Computed values

DFT-PBE gives fcc iridium a unit cell volume (4 atoms) of 58.07 Å³.

DFT (r2SCAN) predicts that double perovskite Sr2GdRuO6 has a unit cell volume (Z = 2) of 279.0 Å³ and a volume per atom of 13.95 Å³.

PBE+D3(BJ) predicts that niobium disulfide (NbS2) (P-3m1) has a unit cell volume (Z = 1) of 54.65 Å³.

DFT (r2SCAN) predicts that RbCdSb (P2_13) has a unit cell volume of 458.8 Å³ and a number of atoms in the cell of 12.

DFT-PBEsol predicts that ordered CSi0.25Ge0.75 (R3m) has a unit cell volume (hexagonal axes, 24 atoms) of 295.8 Å³.

DFT (r2SCAN) gives Ti6BTe2 (P-62m) a unit cell volume (9 atoms) of 149.6 Å³.

PET-OMat-S (machine-learned potential) gives Ga5InP4As2 (Cm) a unit cell volume (Z = 2) of 544.0 Å³.

DFT-PBE predicts that V3Cr6Co3C2 (Imm2) has a unit cell volume of 611.5 Å³ and a number of formula units Z of 4.

DFT (r2SCAN) gives Al3Co (Immm) a unit cell volume (8 atoms) of 120.6 Å³.

HSE06+D3 predicts that chalcopyrite CuGaTe2 (I-42d) has a unit cell volume (Z = 4) of 419.8 Å³.

DFT (r2SCAN) predicts that InAlF6 (R-3) has a unit cell volume (hexagonal axes) of 300.0 Å³ and a number of formula units Z of 3.

DFT (r2SCAN) gives Ru9Zn7Sb8 (Fm-3m) a unit cell volume (Z = 4) of 1687 Å³ and a volume per atom of 17.57 Å³.

DFT-PBEsol predicts that V3Re4Si (Pmmm) has a unit cell volume of 107.3 Å³, a number of atoms in the cell of 8 and a volume per atom of 13.41 Å³.

PET-OMAD-S+D3(BJ) (machine-learned potential) gives paraelectric thiourea (CH4N2S) a unit cell volume (32 atoms) of 326.3 Å³.

r2SCAN+rVV10 predicts that La3GaN (Pm-3m) has a unit cell volume (5 atoms) of 128.8 Å³ and a volume per atom of 25.75 Å³.

DFT (r2SCAN) gives Ba2Au7Pb12 (P-3) a unit cell volume of 589.1 Å³ and a number of formula units Z of 1.

r2SCAN+rVV10 predicts that Li2CaTa2O7 (I4/mmm) has a unit cell volume of 276.2 Å³, a number of atoms in the cell of 24 and a volume per atom of 11.51 Å³.

DFT (r2SCAN) gives Ba15YZr4Ti12O48 (Cm) a unit cell volume (Z = 2) of 2149 Å³ and a volume per atom of 13.43 Å³.

r2SCAN+rVV10 predicts that Mn2VS4 (Imma) has a unit cell volume of 518.8 Å³ and a number of formula units Z of 4.

DFT (r2SCAN) predicts that Hf2MoC3 (P6_3/mmc) has a unit cell volume of 139.2 Å³ and a number of atoms in the cell of 12.

DFT (r2SCAN) gives CsRu2As2 (I4/mmm) a unit cell volume of 244.1 Å³ and a number of formula units Z of 2.

r2SCAN+U predicts that La4Fe3O12 (C2) has a unit cell volume of 528.6 Å³ and a number of formula units Z of 2.

DFT (r2SCAN) gives CuGaGe (F-43m) a unit cell volume (Z = 4) of 195.2 Å³ and a volume per atom of 16.27 Å³.

PET-OMat-S (machine-learned potential) gives rock-salt YSe (Fm-3m) a unit cell volume of 192.0 Å³ and a number of formula units Z of 4.

PBE0 gives CuZr3(P2O7)4 (P1) a unit cell volume (40 atoms) of 573.2 Å³ and a volume per atom of 14.33 Å³.

DFT (r2SCAN) gives Ra2YReO6 (Fm-3m) a unit cell volume (40 atoms) of 607.6 Å³.

DFT-PBEsol predicts that VRh (P2/m) has a unit cell volume (Z = 3) of 79.05 Å³.

PET-MAD-S 1.6+D3(BJ) (machine-learned potential) predicts that Li2CaMgBrCl5 (P1) has a unit cell volume (Z = 1) of 218.2 Å³.

r2SCAN+rVV10 gives TlInP2 (I-42d) a unit cell volume (16 atoms) of 421.1 Å³.

vdW-DF3-opt1 gives Sc2RuPt (P4/mmm) a unit cell volume of 66.23 Å³ and a number of formula units Z of 1.

DFT-PBEsol predicts that K2SrCd2S4 (C2/m) has a unit cell volume (18 atoms) of 480.8 Å³.

r2SCAN+rVV10 gives CuPt3O8 (R-3m) a unit cell volume (hexagonal axes) of 414.7 Å³ and a number of formula units Z of 3.